Simulation summary

Formula & Symmetry & System & Method & Result \\
\hline
Nb3TeI7 & P3m1, No. 156 & under uniaxial strain of +1.6% in the [11-20] direction, other dimensions fixed & r2SCAN+D3(BJ) & electron band mass 0.98 m_e \\
Cu4ZnW5O20 & P1, No. 1 & - & r2SCAN+U & W–O nearest-neighbor distance 1.77 Å; Cu–O nearest-neighbor distance 1.94 Å; Zn–O nearest-neighbor distance 2.01 Å \\
TiTa4 & R-3m, No. 166 & - & DFT-LDA & lowest zone-center optical phonon frequency (negative if imaginary) 98.94 cm^-1 \\
Y6FeIn2 & P-62m, No. 189 & - & r2SCAN meta-GGA & stiffness matrix element C11 90.1 GPa; stiffness matrix element C12 36.1 GPa; stiffness matrix element C13 40.4 GPa; stiffness matrix element C33 75.9 GPa; stiffness matrix element C44 38.3 GPa \\